Computed values

| Compound | Space group | Functional | Result |
|---|---|---|---|
| ZnGeO<sub>2</sub> | P4/nmm, no. 129 | LDA | conventional cell volume 96.27 Å³; number of atoms in the cell 8 |
| Cu7Co17O32 | P-4m2 | r²SCAN+U | conventional cell volume 518.0 Å³; number of atoms in the cell 56 |
| Sc<sub>2</sub>InN<sub>3</sub> | I4/mmm, no. 139 | LDA | conventional cell volume (12 atoms) 136.9 Å³ |
| Be<sub>15</sub>Cr<sub>6</sub>Cu<sub>8</sub> | Fm-3m, no. 225 | GGA-PBE | conventional cell volume 1126 Å³; number of formula units Z 4 |